DFT results

compound & space group & functional & result \\
\hline
CoSb$_{2}$O$_{3}$Br$_{2}$ & P$\bar{1}$, No. 2 & r2SCAN+U+rVV10 & magnetic moment 0.00 μB per atom \\
SrAl$_{3}$(BO$_{3}$)$_{4}$ & R32, No. 155 & r2SCAN meta-GGA & quadrupole coupling size (Al) 4.47 MHz; highest NQR line (Al) 1.34 MHz \\
lanthanum rhodium carbide (LaRhC$_{2}$) & Amm2, No. 38 & r2SCAN meta-GGA & formation energy -0.43 eV per atom \\
intermetallic YNiAl$_{3}$ & Pnma, No. 62 & r2SCAN meta-GGA & longest distance from Y to its first shell of neighbours 3.331 Å \\